Sr3Ga2As4 [C2/c, no. 15] was studied in HSE06, where its volume of the conventional unit cell equals 977.3 Å³, its number of formula units Z equals 4 and its volume per atom equals 27.15 Å³.